Computed values

| crystal | space group | system | theory | density of states within about 0.2 eV of the Fermi level [states/eV per atom] |
|---|---|---|---|---|
| Mo2Cu3Ni | P-6m2 | on the lattice of Mo2Ru3Ni | PBEsol | 0.890 |